First-principles data

We ran DFT-r2SCAN on ZrScN [P-6m2, No. 187] and found that its second-largest principal plasma energy ħω_p as a fraction of the largest is 1, its solar absorptivity of a planar surface is 47 %, its visible light transmission (VLT) at 10 nm film thickness is 28 %, its −ε′/ε″ (633 nm) is 0.00, its optical reflectance for 633 nm light is 50 % and its difference in %R between polarizations (λ = 633 nm) is 7 points.
When LaScTe2 [R-3m] is calculated with DFT-r2SCAN, the second-largest principal plasma energy ħω_p as a fraction of the largest is 0.93, the solar absorptivity of a planar surface is 52 %, the visible light transmission (VLT) at 10 nm film thickness is 77 %, the −ε′/ε″ (633 nm) is 0.00, the optical reflectance for 633 nm light is 25 % and the difference in %R between polarizations (λ = 633 nm) is 2 points.
We ran DFT-r2SCAN on Sn4ZnPr2 [Pnma, No. 62] and found that its second-largest principal plasma energy ħω_p as a fraction of the largest is 0.99, its solar absorptivity of a planar surface is 38 %, its visible light transmission (VLT) at 10 nm film thickness is 21 %, its −ε′/ε″ (633 nm) is 0.13, its optical reflectance for 633 nm light is 58 % and its difference in %R between polarizations (λ = 633 nm) is 2 points.